Simulation summary

[r2SCAN] monoclinic Al10 Co4 Ir1 Ni3 Pt2 (space group Cm) (remark: another spin order may be lower): net magnetic moment = 5.75 μB/formula unit
[PBE] Y3Fe3Ge2Si (space group P63/mmc): magnetic moment = 0.00 μB/formula unit